crystal & space group & theory & remark & result \\
\hline
2H-CuYO2 & - & optB86b-vdW & - & volume of the conventional unit cell (Z = 2) 122.7 Å³; volume per atom 15.34 Å³ \\
chalcopyrite GaLiTe2 & - & HSE06+D3 & - & unit-cell volume (Z = 4) 446.2 Å³ \\
MnTh3Si5 & Imma, orthorhombic & r2SCAN & - & volume of the unit cell 742.0 Å³; number of formula units Z 4 \\
SnMn2Zr2 & Cmmm, orthorhombic & r2SCAN & - & cell volume V 194.3 Å³; number of formula units Z 2 \\
rock-salt SnS & Fm-3m, cubic & PBEsol & - & unit-cell volume (8 atoms) 188.3 Å³ \\
Na3PS4 & Pmn21 & r2SCAN & - & unit cell volume (Z = 2) 409.6 Å³ \\
Al4PSb3 & Pmm2, orthorhombic & PET-OMat-S (machine-learned potential) & - & volume of the conventional unit cell 220.4 Å³; number of formula units Z 1; volume per atom 27.55 Å³ \\
NaCl-type TlBr & - & LDA & - & cell volume V 265.2 Å³; number of formula units Z 4 \\
SnGeTe2 & Cm, monoclinic & r2SCAN & - & volume of the conventional unit cell 241.7 Å³; number of formula units Z 2; volume per atom 30.21 Å³ \\
ordered PbS0.5Se0.5 & R-3m, rhombohedral & PBE & - & conventional cell volume (hexagonal axes) 342.5 Å³; number of atoms in the cell 12; volume per atom 28.54 Å³ \\
BiAlO3 & R-3 & PBE & - & cell volume V (hexagonal axes) 480.5 Å³; number of formula units Z 6 \\
Al4GaN5 & I-4, tetragonal & SevenNet-l3i5 (machine-learned potential) & - & unit-cell volume 216.8 Å³; number of formula units Z 2; volume per atom 10.84 Å³ \\
Ga2In3N4As & Imm2 & PBEsol & - & conventional cell volume (Z = 2) 313.7 Å³ \\
Ru7Ir & Fm-3m, cubic & r2SCAN+SOC & - & unit cell volume 436.2 Å³; number of atoms in the cell 32 \\
ZnMg2O3 & P-3m1, trigonal & r2SCANh & - & unit cell volume 56.16 Å³; number of formula units Z 1 \\
In2Ca2SrGe & Cmcm, orthorhombic & PET-MAD-S 1.6 (machine-learned potential) & - & unit cell volume (Z = 4) 727.5 Å³ \\
NbB4 & C2/m, monoclinic & HSE06 & - & volume of the conventional unit cell (10 atoms) 89.91 Å³; volume per atom 8.991 Å³ \\
SnBeBaO4 & Cm, monoclinic & r2SCAN & - & cell volume V 223.8 Å³; number of atoms in the cell 14 \\
BiTiLaO6 & P312, trigonal & SevenNet-l3i5 (machine-learned potential) & - & unit cell volume 132.7 Å³; number of atoms in the cell 9; volume per atom 14.74 Å³ \\
NaW2O6 & P4/mmm & r2SCAN & - & volume of the conventional unit cell (9 atoms) 112.6 Å³ \\
Ga2Mg2Ca & I4/mmm, tetragonal & LDA & - & volume of the unit cell (10 atoms) 212.6 Å³ \\
SnSc2O2 & I4/mmm, tetragonal & r2SCAN & - & unit cell volume 170.8 Å³; number of atoms in the cell 10; volume per atom 17.08 Å³ \\
NaAsF6 & R-3, rhombohedral & PBEsol & - & unit cell volume (hexagonal axes) 341.9 Å³; number of formula units Z 3 \\
FeCeGe3 & Fmm2, orthorhombic & LDA & - & cell volume V (20 atoms) 342.5 Å³ \\
Lu2NiS4 & Fd-3m, cubic & MS-PBEl & not the ground state & cell volume 1233 Å³; number of formula units Z 8 \\
Co2TaP2 & P-3m1, trigonal & PET-OMat-S (machine-learned potential) & - & cell volume 66.27 Å³; number of atoms in the cell 5 \\
TaRu3 & P63/mmc & SOGGA & - & unit-cell volume (8 atoms) 113.8 Å³; volume per atom 14.22 Å³ \\
Ni3CuAg6Ru6 & Fmm2, orthorhombic & PBEsol & - & unit cell volume (Z = 4) 890.4 Å³ \\
TlSeS & P21/c, monoclinic & MS-B86bl & - & volume of the unit cell 378.9 Å³; number of formula units Z 4 \\
NbFe2LiO6 & R3, rhombohedral & r2SCAN+U & - & conventional cell volume (hexagonal axes, Z = 3) 313.2 Å³; volume per atom 10.44 Å³ \\
HfF2 & I4/mmm, tetragonal & PBEsol & - & cell volume 71.80 Å³; number of atoms in the cell 6 \\
AlRu & P213, cubic & PET-OMAD-S (machine-learned potential) & - & unit-cell volume (8 atoms) 109.3 Å³; volume per atom 13.66 Å³ \\